Formula, Space group, Case, lab value, Functional, Remark, Result
Bi₂S₂Se, Pnnm, -, -, r²SCAN, -, hole effective mass (harmonic mean over directions) 0.255 m₀
Ta₄FeS₈, P6₃/mmc, -, -, r²SCAN, -, "plasma energy 1.74 eV; v_F,rms 2.40 ×10⁵ m/s; electrical resistivity times electron MFP 41.1 ×10⁻¹⁶ Ω m²; lowest plasma frequency ω_p 1.41 eV; maximum plasma frequency 1.89 eV; resistivity × MFP along the best axis 34.8 ×10⁻¹⁶ Ω m²"
AuPt₄Pd₅, P4/mmm, -, -, r2SCAN with spin–orbit coupling, -, MAE per unit volume 0.99 MJ/m³; magnetic anisotropy energy (MAE) 0.11 meV per magnetic atom; total spin magnetisation (μ₀M_spin) 0.19 T
Hf5Ga, Cmmm, -, -, r²SCAN, -, electric field gradient V_zz at Ga 2.66 ×10²¹ V/m²; EFG asymmetry (Ga) 0.13; abs(C_Q) for Ga 11.0 MHz; highest-frequency Ga NQR line 5.51 MHz
MgNaBr₂Cl, Cmcm, -, -, r²SCAN, -, bromine 4p occupation number per atom 5.7; centre of gravity of the occupied Br 4p states with respect to the top of the valence band -1.36 eV; chlorine 3p occupation number per atom 5.8; centre of gravity of the occupied Cl 3p states with respect to the top of the valence band -1.96 eV
Cu₂As, P4/nmm, -, -, r²SCAN, -, superconducting gap Δ 0.047 meV; superconducting London penetration depth 37 nm; superconducting coherence length 2600 nm; Sommerfeld constant γ including the electron-phonon factor (1 + λ) 3.2 mJ/(K² mol of formula units); DOS at E_F summed over both spin channels 0.32 per eV per atom; plasma frequency 6.3 eV
MgHo₂Se₄ spinel, -, -, -, r2SCAN+rVV10, -, mean phonon frequency ⟨ω⟩ for Ho atoms 103 cm^-1; mean phonon frequency ⟨ω⟩ for Mg atoms 229 cm^-1; mean phonon frequency ⟨ω⟩ for Se atoms 140 cm^-1
TbPO4, I41/amd, "Ca on Tb's site, in the growth that favours it most", -, r2SCAN with HSE06 band edges, further charges may be stable, formation energy with the Fermi level at midgap -1.10 eV
Ni₆Lu₃Si₂, Im-3m, -, -, r²SCAN, -, "plasma energy 1.56 eV; v_F,rms 2.36 ×10⁵ m/s; electrical resistivity times electron MFP 50.6 ×10⁻¹⁶ Ω m²"
CuAu-I ordered GaInAs₂, -, "(Si_Ga + Si_Ga) complex, modeled as an ordered alloy", -, r²SCAN, Si_Ga–Si_Ga(+2) can rearrange into a lower defect, lowest energy found at a separation of 5.87 Å relative to the nearest-neighbor pair (charge state +2) -0.11 eV; lowest energy found at a separation of 5.92 Å relative to the nearest-neighbor pair (charge state +2) -0.14 eV
KH₂PO₄, P2₁/c, -, "KH2PO4 (I-42d): density = 2.34 g/cm³ (single crystal, at 273 or 293 K)", r²SCAN, -, hull distance 12 meV per atom; cohesive energy per atom 4.49 eV atom⁻¹; ρ_calc 2.35 g/cc
PtTeBr₂, P2₁/m, -, -, HSEsol, -, calculated direct band gap 1.918 eV
wurtzite InSb, -, Sn_Sb, -, r2SCAN+rVV10 with HSE06 band edges, -, acceptor level (0/−) above E_v 0.03 eV; acceptor level (0/−) below E_c 0.34 eV
HoNbO4, C2/c, -, -, HSE06, -, high-frequency dielectric constant ε_∞ 4.28; refractive index 2.07; Δn 0.104; electronic zero-frequency reflectivity R(0) 0.121; electronic polarizability 9.07 Å³ per formula unit
AgIn3Sn2S8, R3m, -, -, r²SCAN, -, C11 86.7 GPa; C12 66.2 GPa; C13 38.0 GPa; C33 65.6 GPa; C44 17.4 GPa; C14 10.4 GPa
CuIrTi₄, P4/mmm, -, -, r²SCAN, -, modulus of rigidity (G) 76.9 GPa; elastic modulus 198 GPa; Poisson ratio 0.29; ρ_calc 8.07 g/cc; modulus of hydrostatic compression 157 GPa; elastic anisotropy index Aᵁ 0.59
GaAuNi₂, P4/mmm, -, -, r²SCAN, -, DOS(E_F) 0.33 per eV per atom
Co₂PrB₂, I4/mmm, -, -, r²SCAN, -, ħω_max 80 meV
MgKCsCl₄, P2₁/m, -, -, r2SCAN with spin–orbit coupling, -, spin-splitting energy ΔE (VB) 0.00 meV; spin-splitting parameter α of the valence band 0.00 eV Å; conduction-band spin splitting 0.00 meV; SOC-induced spin-splitting parameter α (conduction band) 0.00 eV Å
Ir₂Ca₂Si₂C, C2/m, -, -, r²SCAN, -, electric field gradient V_zz at Ca 0.43 ×10²¹ V/m²; EFG asymmetry (Ca) 0.50; abs(C_Q) for Ca 0.421 MHz; highest-frequency Ca NQR line 0.088 MHz; electric field gradient V_zz at Si 2.93 ×10²¹ V/m²
Cu₅Co, C2/m, -, -, LDA, -, density of states N(E) averaged over approximately E_F ± 0.2 eV 0.887 states/eV per atom; degree of spin polarisation around E_F -56.78 %; maximum local spin moment 1.098 Bohr magnetons
InPdBa, C2/m, -, -, r²SCAN, -, V/N 29.4 Å^3/atom
NpPaCd₂O₈, Cmmm, -, -, r²SCAN, -, electron effective mass along the b axis 35 m₀
V₅Ba₅O₁₄, C2/m, -, -, r2SCAN+U shifted to the HSE06 gap, -, n(0) 2.69; high-frequency dielectric constant ε_∞ 7.21; Δn (long-wavelength limit) 0.157; direct-transition absorption onset at α = 1 × 10⁴ cm⁻¹ 1.12 eV; direct-transition absorption onset at α = 10 × 10⁴ cm⁻¹ 1.33 eV
GeSi₇, P-43m, Al_Ge, -, HSE06, -, acceptor level (0/−) above E_v 0.05 eV; acceptor level (0/−) below E_c 0.92 eV
PbSe₃, P2₁/m, -, -, r2SCAN+rVV10, -, CB effective mass m_n* within the layers 0.34 m₀; electron density-of-states effective mass 0.52 m₀; N_c at 300 K 9.5e+18 cm⁻³; splitting between the lowest and second-lowest conduction bands 0.44 eV; hole effective mass 0.26 m₀; hole eff. mass (in-plane) 0.21 m₀
Ga₄SiO₈, C2/m, "V_Ga, Wyck. 4i, x/a = 0.46, y/b = 0, z/c = 0.28", -, r2SCAN with HSE06 band edges, -, number of unpaired electrons in the -2 charge state 1; number of unpaired electrons in the -3 charge state 0.00
V₂NpK₃Se₆, C2/m, -, -, r2SCAN+rVV10, -, density of states at the Fermi level with spin-orbit coupling 0.60 per eV per atom
α-TiNI, Pmmn, I vacancy, -, HSE06, -, donor level (+/0) above E_v 0.55 eV; donor level (+/0) below E_c 0.00 eV
LiFeO3, Pnna, "(100) surface, 4.8 Å film", -, r²SCAN, not the ground state, E_surf 1.19 J m⁻²
Re₃TaS₄Te₄, R3m, "Sb_Ta, sublattice concentration 1/4", -, HSE06, -, substitutional energy 3.31 eV
Cu5Ti5Ta4NbO25, Pnma, -, -, r²SCAN, -, V/N 14.5 Å^3/atom